Calculated properties

At the r2SCAN level, ScNiZn11 [C2/m] shows an electric field gradient Vzz at Sc of -0.92 ×10²¹ V/m², a ηQ(Sc) of 0.10, an abs(CQ) for Sc of 4.88 MHz, a highest zero-field quadrupole resonance frequency of the Sc nuclei of 1.04 MHz, an electric field gradient Vzz at Ni of 1.16 ×10²¹ V/m² and a ηQ(Ni) of 0.18. At the r²SCAN+rVV10 level, ordered InTe0.5Se0.5 [P-6m2] (for T = 600 K) shows a lattice contribution to the thermal conductivity of 2.3 W m-1 K-1, a κ_lat without phonon-isotope scattering of 2.3 W m-1 K-1, a lattice thermal conductivity of a polycrystal with 100 nm grains of 1.6 W m-1 K-1, a lattice thermal diffusivity (D_lat) of 1.8 mm²/s, a constant-volume heat capacity of 1.27 MJ/(m³ K) and an anharmonic phonon linewidth as a percentage of phonon frequency (weighted by heat capacity) of 2.7. According to HSE06, Sc6Ge2SiSe3 [C2/m] has a computed band gap Eg of 0.00 eV. At the r2SCAN level, ordered LaZr0.5Ti0.5Ir [Ibam] shows an interband contribution to ε2 at 3 eV of 16 and an interband contribution to ε2 at 5 eV of 11. According to r2SCAN, the (101) surface of Nb36CrSi23 [Pmm2] has an E_surf of 2.42 J m⁻². According to SG4, MgIn2SnO6 [P-6m2] has a DOS within ~0.2 eV of EF of 0.269 states/eV per atom. At the r2SCAN level, Zr2NbIr [P4/mmm] (remark: metallic, and in good metals electrons carry most of the heat) shows a ratio of bulk to shear moduli (K/G) of 4.67, a speed of longitudinal sound waves of 4.47 km s⁻¹, a transverse sound velocity of 1.82 km s⁻¹, an average sound velocity of 2.07 km s⁻¹, a Debye temperature of 232 K and a theoretical minimum κL of 0.64 W m-1 K-1. According to r2SCAN, the (0001) facet of In6TeO12 [R-3] has an E_vac − E_VBM of 7.16 eV. At the r2SCAN level, Ni8As2P [Immm] shows a free-carrier plasma energy without interband screening of 2.91 eV, a minimum unscreened ħω_p over polarizations of 2.44 eV, an energy of the lowest-lying plasmon of 19.55 eV, a plasmonic figure of merit −ε′/ε″ at 633 nm of 0.25, a solar absorptance αs (opaque) of 40 % and a light transmittance τv of a 10 nm layer of 28 %. According to r²SCAN+U, RbBaUBr6 [P-31c] has a nearest-neighbour bond length d(U–Br) of 2.93 angstrom, a nearest-neighbour bond length d(Ba–Br) of 3.23 angstrom and a nearest-neighbour bond length d(Rb–Br) of 3.47 angstrom. At the r²SCAN with spin–orbit coupling level, NaLi2Bi [Fm-3m] shows a spin-orbit splitting energy Δ0 of the valence band of 1.99 eV, a spin-orbit-induced spin splitting in the valence band of 0.00 meV, a valence-band spin-splitting constant of 0.00 eV Å, a SOC-induced conduction-band spin splitting of 0.00 meV and a spin-splitting coefficient αCB of 0.00 eV Å. At the r²SCAN+rVV10 level, CoS [C2/m] (at 300 K) shows a frequency at which the normalised accumulated lattice thermal conductivity for 100 nm crystallites reaches 50% of 69 cm-1 and a frequency at which the normalised accumulated lattice thermal conductivity for 100 nm crystallites reaches 90% of 129 cm-1.